Calculated properties

queitite (Pb₄Zn₂Si₃O₁₁(SO₄)) / r2SCAN / convex hull distance ΔE_hull 0.0 meV/atom / E_coh 5.03 eV per atom / mass density 6.10 g/cc / formation energy E_f calculated with spin–orbit coupling (SOC) -2.021 eV per atom; vs expt.: density = 6.07 g/cm³ (queitite, calculated from X-ray cell)
Mg3PdGa3 (C2/m) / r2SCAN / ρλ along the worst axis 29.4 ×10⁻¹⁶ Ω m²
orthorhombic LaGe₅(011) surface (No. 71), terminated by a half-occupied layer of La, with Ge beneath / r2SCAN / mean tensile surface stress (τ11 + τ22)/2 0.4 N/m
hexagonal In₃Sb (No. 194) / r²SCAN+rVV10 / Im ε_inter at ħω = 0.5 eV 116 / Im ε_inter at ħω = 0.75 eV 135 / Im ε_inter at ħω = 1 eV 125 / Im ε_inter at ħω = 1.25 eV 94 / Im ε_inter at ħω = 1.5 eV 63 / Im ε_inter at ħω = 2 eV 34
tetragonal AgZn₂AlS₄ (No. 121), at T = 600 K / r2SCAN / ω at 50% κph accumulation 31 cm^-1 / ω at 90% κph accumulation 111 cm^-1
orthorhombic Ta₂WGe₆ (No. 21) / r2SCAN / per-atom electron population of the occupied Ge(4p) states 2.7 / Ge 4p-band center vs. EF (occupied states) -4.72 eV
orthorhombic ZnV₂O₆ (No. 38), (001) plane strained biaxially by +1% / PBEsol / lowest zone-center optical phonon frequency (negative if imaginary) 41.78 cm^-1 / relative permittivity εr (electronic contribution, averaged over directions) 4.098 / zero-frequency electronic refractive index (directional average) 2.024
monoclinic In₂BP₂As (No. 8) / HSE06 / calculated Eg (direct) 0.909 eV